Crystal, Space group, Method, Remark, Result
Li2PaSnCl8, #2, r²SCAN+rVV10, -, saturation magnetization 0.036 T
C11H18O3, P21, r²SCAN+rVV10, -, distance to the convex hull 136 meV atom⁻¹; cohesion energy 4.52 eV/atom; ρ 1.27 g/cm³
LaTiSiO5, #15, r²SCAN+U, -, nearest-neighbour bond length d(Si–O) 1.64 Å; nearest-neighbour bond length d(Ti–O) 1.89 Å; nearest-neighbour bond length d(La–O) 2.35 Å
Pr2CuGe6, #12, r²SCAN, 4f moments left out, net magnetic moment μ 0.00 Bohr magnetons per atom
Ca3Rh8B6, #69, r²SCAN with spin–orbit coupling, "The undoped crystal's own electrons and holes change the coefficient by 10 μV/K or more up to 10²¹ per cm³ at 300 K, up to 10²¹ at 600 K and up to 10²¹ at 900 K, and the second set's often at heavier doping and lower temperature too. Those values, of which some even have their sign reversed, hang on the overlap, and on giving electrons and holes the same relaxation time. r2SCAN can close a real gap", intrinsic Saa(300 K) -3 uV/K; intrinsic Saa(600 K) -5 uV/K; intrinsic Saa(900 K) -5 uV/K; thermoelectric power of the undoped crystal parallel to the b axis at 300 K -3 uV/K; thermoelectric power of the undoped crystal parallel to the b axis at 600 K -10 uV/K; thermoelectric power of the undoped crystal parallel to the b axis at 900 K -14 uV/K
Fr3RbF4, #65, HSE06, -, calculated lowest direct bandgap 6.35 eV; calculated fundamental gap including spin–orbit effects 5.96 eV; calculated direct band gap with SOC 6.08 eV
Mg14ZnAl, #38, r²SCAN, -, cell volume per atom 21.5 Å3/atom
Y2Rh6BC, Fm-3m, r²SCAN, -, Y RMS displacement per axis at 0 K 0.037 Å; Rh RMS displacement per axis at 0 K 0.035 Å; B RMS displacement per axis at 0 K 0.058 Å; C RMS displacement per axis at 0 K 0.057 Å